Computed values

Formula	Space group	System	Functional	Remark	Result
Br$_6$LiPa	C2, monoclinic	-	r2SCAN+rVV10	-	average atomic basin volume of lithium from Bader analysis 3.9 Å3; average atomic basin volume of protactinium from Bader analysis 18.8 Å3; average atomic basin volume of bromine from Bader analysis 37.9 Å3
MoTeS/PtS$_2$ vdW heterojunction	-	-	r2SCAN+rVV10	-	interlayer binding energy 16.2 meV/Å²; interlayer distance 3.32 angstrom; interfacial dipole 0.0424 eV
CoRh2Pd	R3m	-	DFT (r2SCAN)	-	E$_f$ 0.03 eV per atom
AgLa$_4$MgZn$_2$	R$\bar{3}$m, rhombohedral	-	DFT (r2SCAN)	-	lightness in the CIE L*a*b* color space 82; color coordinate a* -2; color parameter b* 1; chroma (C*$_{ab}$) 3
AuCs$_6$In$_5$Rb$_2$Tl$_6$	R$\bar{3}$c, rhombohedral	temperature: 300	Boltzmann equation in r2SCAN+rVV10	-	mean relative phonon linewidth at 300 K (BTE, r2SCAN) 9.92 %
Au$_3$Ca$_2$In$_2$Pd	P3m1, trigonal	+1% biaxial strain parallel to (0001)	rev-vdW-DF2	-	density of states within about 0.2 eV of the Fermi energy 0.477 states/eV per atom
ScPd2Si3	C2/m	-	DFT (r2SCAN)	-	ε$_2$^inter(3 eV) 15; ε$_2$^inter(5 eV) 8.3
Al$_6$LaY	R3m, rhombohedral	-	DFT (r2SCAN)	-	reflectance at a wavelength of 450 nm 65 %; reflectance at a wavelength of 550 nm 63 %; reflectance at a wavelength of 633 nm 62 %; reflectance at a wavelength of 650 nm 62 %
FeMoTa$_6$	I4/mmm, tetragonal	-	DFT (r2SCAN)	-	fractional change in magnetic moment per fractional change in volume 3.95; incompressibility K 207 GPa
AsMgSeY	Pmmn, orthorhombic	-	r2SCAN+rVV10	-	net magnetic moment μ 0.00 μB/atom
Fe$_8$Nb$_3$Ni	R3m, rhombohedral	-	r2SCAN + spin-orbit coupling	-	magnetic polarization J (spin only) 1.22 T
amorphous Ge$_{0.44}$Te$_{0.3}$Sb$_{0.2}$As$_{0.06}$	-	-	r2SCAN+rVV10	a learned potential made the glass; its conductivities tend to be high	k$_{min}$(300 K) in the Cahill-Pohl model 0.35 W/(m K); high-T Cahill-Watson-Pohl minimum thermal conductivity 0.36 W/(m K); P-wave velocity V$_P$ 2.89 km/s; transverse acoustic velocity 1.62 km/s
Ca$_2$O$_6$SbSc	P2$_1$/m, monoclinic	-	DFT (r2SCAN)	-	m$_e$* 0.57 mₑ
Ag$_3$FO	C2/m, monoclinic	-	DFT (r2SCAN)	-	g(E$_F$) 0.069 per eV per atom
BeCd$_2$Te$_3$	Cmc2$_1$, orthorhombic	-	DFT (r2SCAN)	-	E$_f$ -0.52 eV per atom
AsIrRh	F$\bar{4}$3m, cubic	-	DFT (r2SCAN)	-	average volume per atom 15.5 Å³ per atom
C$_{10}$H$_{10}$F$_2$O$_4$S$_2$	P$\bar{1}$, triclinic	-	r2SCAN+rVV10	-	elastic tensor component C$_{11}$ 26.7 GPa; elastic tensor component C$_{12}$ 8.1 GPa; elastic tensor component C$_{13}$ 4.7 GPa; elastic tensor component C$_{22}$ 29.9 GPa; elastic tensor component C$_{23}$ 7.8 GPa; elastic tensor component C$_{33}$ 28.3 GPa
Ca10Bi3Sb3	P-62m	-	r2SCAN+rVV10	-	plasma energy 0.68 eV; rms electron group velocity at E$_F$ 2.24 ×10⁵ m/s; bulk resistivity × electron mean free path 265 ×10⁻¹⁶ Ω m²; minimum plasma frequency 0.43 eV; highest plasma frequency ω$_p$ in any direction 1.01 eV; product of bulk resistivity and mean free path (ρ$_{0λ}$) along the optimal axis 129 ×10⁻¹⁶ Ω m²
LaZn$_{13}$	Fm$\bar{3}$c, cubic	-	DFT (r2SCAN)	-	ε$_2$^inter(0.5 eV) 47; ε$_2$^inter(0.75 eV) 39; ε$_2$^inter(1 eV) 35; ε$_2$^inter(1.25 eV) 40; ε$_2$^inter(1.5 eV) 40; ε$_2$^inter(2 eV) 39
R-3m Ba3V2O8(01-12) on Aem2 Bi2TeO5(100)	-	-	r2SCAN+rVV10 with HSE06 band edges	-	valence-band edge of Ba$_3$V$_2$O$_8$ above that of Bi$_2$TeO$_5$ -0.73 eV; conduction-band edge of Ba$_3$V$_2$O$_8$ above that of Bi$_2$TeO$_5$ 1.53 eV
GeO$_4$Ti	Cmmm, orthorhombic	-	hybrid DFT (HSE06)	-	BTE-calculated κ$_{latt}$ in the direction of easiest heat flow at 300 K (DFT-HSE06) 26.88 W/(m K)
KLaNi$_4$P$_4$	P4/nmm, tetragonal	(001)-oriented surface, ISPIN = 1	DFT (r2SCAN)	-	surface energy γ 0.43 J/m²
LaS$_4$Y$_3$	Cmmm, orthorhombic	-	DFT (r2SCAN)	-	bulk resistivity times mean free path along the axis where the product is largest 12.3 ×10⁻¹⁶ Ω m²
Ba$_3$Ca$_2$S$_6$Sr	C2/m, monoclinic	-	r2SCAN+rVV10 and r2SCAN	-	α$_h$ 2.37; h⁺ polaron binding energy 87 meV; hole-polaron mass m$_{pol}$ 1.2 mₑ; averaged LO-phonon energy E$_{LO}$ 35 meV
CuMnZn$_2$	P4/mmm, tetragonal	-	DFT (r2SCAN)	-	occupation n_3d per Mn atom 5.7; occupied Mn 3d band centre relative to E$_F$ -3.12 eV; occupation n_3d per Cu atom 9.8; occupied Cu 3d band centre relative to E$_F$ -3.35 eV; occupation n_3d per Zn atom 10; occupied Zn 3d band centre relative to E$_F$ -7.64 eV
AlNi$_9$Zn$_2$	P4/mmm, tetragonal	-	DFT (r2SCAN)	-	bare conduction-electron plasma energy E$_p$ 4.78 eV; smallest principal Drude plasma energy ħω_p 4.46 eV; −ε$_1$/ε$_2$ at 633 nm 0.54; α$_s$ (opaque sample) 32 %; luminous transmittance T$_{lum}$ for a 10 nm thin film 22 %; width of the hyperbolic region 0.00 eV
InPt$_4$Sn$_7$	P$\bar{4}$3m, cubic	-	PET-OMAD-S (machine-learned potential)	-	isotropic aggregate V$_S$ 1.241 km/s; Debye temperature derived from elastic moduli 149.2 K
2H-S$_2$W	P6$_3$/mmc, hexagonal	chromium incorporated on the tungsten sublattice	r2SCAN+rVV10 with HSE06 band edges	-	FWHM at 300 K of the luminescence from hole capture by a centre of charge -1 0.20 eV
KSeTeY	R3m, rhombohedral	-	PET-MAD-S 1.6 (machine-learned potential)	-	E$_f$ -1.88 eV per atom
Sr3Ga2As4	C2/c	-	r2SCAN+rVV10 shifted to the HSE06 gap	-	refractive index n (λ → ∞) 3.04; high-frequency relative permittivity 9.24; index of refraction n for 589 nm light 3.70; optical anisotropy Δn in the long-wavelength limit 0.193; Δn(589 nm) 0.268; direct absorption onset at α = 1 μm⁻¹ 1.89 eV
icosahedral boron arsenide (AsB$_6$)	-	hydrogen in an interstitial position, at the defect's most favorable μ limit	r2SCAN with HSE06 band edges	-	formation energy (charge +1, Fermi level at VBM) 0.15 eV; formation energy (charge 0, Fermi level at VBM) 3.22 eV; formation energy (charge -1, Fermi level at VBM) 5.63 eV
Au$_2$BiCa$_3$	P$\bar{3}$m1, trigonal	-	Meep, on r2SCAN+rVV10	-	ER of the wire-grid polarizer (WGP) at 365 nm 17.5 dB; WGP transmission T (λ = 365 nm) 62 %